wurtzite cadmium(II) oxide by r2SCAN meta-GGA → cadmium electric field gradient (V_zz) 3.07 ×10²¹ V/m², Cd quadrupolar asymmetry parameter η_Q 0.00, oxygen electric field gradient (V_zz) -1.07 ×10²¹ V/m², O quadrupolar asymmetry parameter η_Q 0.00, magnitude of the O quadrupole coupling constant 0.662 MHz, highest-frequency O NQR line 0.199 MHz
Ba2YSn2F11 (P32) by r2SCAN meta-GGA → Sn 5p electron count per atom (filled states) 0.9, occupied Sn 5p band center relative to the valence band maximum -3.55 eV, F 2p electron count per atom (filled states) 5.7, occupied F 2p band center relative to the valence band maximum -3.71 eV
C4H9PO4S (Pc) by r2SCAN+D3(BJ) → shortest S–neighbor distance in the first coordination shell 1.796 Å, maximum distance from S to its first-shell neighbors 1.803 Å
F-43m InAs(100) on F-43m CdSe(100), fit 3 by r2SCAN+rVV10 with HSE06 band edges (remark: this method missed its lab check) → band offset CBM(film) − CBM(substrate) -0.56 eV